First-principles data

When orthorhombic RhPdSi (rhodium palladium silicide) in #62 is calculated with r2SCAN meta-GGA, the conventional cell volume (Z = 4) is 165.4 Å³.

We ran DFT (PBEsol) on anti-ThCr2Si2-type BiGd$_2$O$_2$ and found that its conventional cell volume (10 atoms) is 202.2 Å³.

When cubic Cs$_2$TeF$_6$ in #225 is calculated with r2SCAN+rVV10, the conventional cell volume (Z = 4) is 762.1 Å³.

When InScCu4 in F-43m is calculated with MS0, the conventional cell volume is 340.6 Å³, the number of formula units Z is 4 and the volume per atom is 14.19 Å³.